NiYBC [P4/nmm] | DFT (PBE) | cell volume: 97.20 Å³ | number of atoms in the cell: 8
Bi3Te2Se [P3m1] | PBE+D3(BJ) | cell volume (12 atoms): 384.7 Å³ | volume per atom: 32.06 Å³